LaRh6Ge4 in P-6m2
functional: DFT (r2SCAN)
volume of the unit cell (Z = 1): 173.1 Å³
volume per atom: 15.74 Å³

Al5Te6 in C2/m
functional: MACE-MPA-0 (machine-learned potential)
volume of the unit cell (Z = 2): 575.5 Å³
volume per atom: 26.16 Å³

Ga2SbAs in Ima2
functional: DFT (r2SCAN)
volume of the unit cell: 870.3 Å³
number of formula units Z: 8

trigonal tellurium
functional: r2SCAN+D3(BJ)
volume of the unit cell (3 atoms): 101.5 Å³

orthorhombic BiAuK2 in Cmcm
functional: DFT (PBE)
volume of the unit cell (16 atoms): 590.5 Å³

orthorhombic tin disulfide in Pna21
functional: DFT-LDA
volume of the unit cell (12 atoms): 302.6 Å³
volume per atom: 25.21 Å³

orthorhombic BTe in Fmm2
functional: HSE06+D3
volume of the unit cell: 339.8 Å³
number of atoms in the cell: 16
volume per atom: 21.24 Å³

cubic BiAgLi2 in F-43m
functional: DFT (r2SCAN)
volume of the unit cell (16 atoms): 313.3 Å³